Simulation summary

Ge33As12Se55 glass by r2SCAN+rVV10 (remark: a learned potential made the glass) → harmonic heat capacity (500 K) 0.320 J/(g K), harmonic heat capacity (600 K) 0.322 J/(g K)
W77Si5N18 glass by r2SCAN (remark: a learned potential made the glass; some cells are partly ordered) → harmonic heat capacity (100 K) 0.0991 J/(g K), harmonic heat capacity (150 K) 0.123 J/(g K), harmonic heat capacity (200 K) 0.137 J/(g K), harmonic heat capacity (250 K) 0.146 J/(g K), harmonic heat capacity (300 K) 0.152 J/(g K), harmonic heat capacity (400 K) 0.160 J/(g K)
(B2O3)0.392(Al2O3)0.275(SiO2)0.333 glass by r2SCAN+rVV10 (remark: a learned potential made the glass) → harmonic heat capacity (500 K) 1.09 J/(g K), harmonic heat capacity (600 K) 1.17 J/(g K)
(SiO2)0.667(K2O)0.2(B2O3)0.087(Na2O)0.047 glass by r2SCAN+rVV10 (remark: a learned potential made the glass; the cells have voids) → harmonic heat capacity (500 K) 0.950 J/(g K), harmonic heat capacity (600 K) 1.00 J/(g K)
(SnO2)0.682(Ga2O3)0.176(WO3)0.141 glass by r2SCAN+rVV10 (remark: a learned potential made the glass) → harmonic heat capacity (500 K) 0.456 J/(g K), harmonic heat capacity (600 K) 0.473 J/(g K)
amorphous Al85La15 oxide by r2SCAN+rVV10 (remark: a learned potential made the glass) → harmonic heat capacity (500 K) 0.778 J/(g K), harmonic heat capacity (600 K) 0.816 J/(g K)
amorphous Si43H36N21 at 2.066 g/cm³ by r2SCAN+rVV10 (remark: a learned potential made the glass) → harmonic heat capacity (500 K) 1.16 J/(g K), harmonic heat capacity (600 K) 1.24 J/(g K)
amorphous Ge24Si16Sb15Te45 by r2SCAN+rVV10 (remark: a learned potential made the glass) → harmonic heat capacity (500 K) 0.250 J/(g K), harmonic heat capacity (600 K) 0.252 J/(g K)